First-principles data

We ran HISS on the TiPt5(100) surface (space group Cmmm, no. 65) (thickness t = 3.9 Å) and found that its vacuum work function is 5.31 eV. We ran r²SCAN on the Ti2Ni3Zn(10-12) surface (space group P-3m1, no. 164) and found that its vacuum work function is 4.17 eV.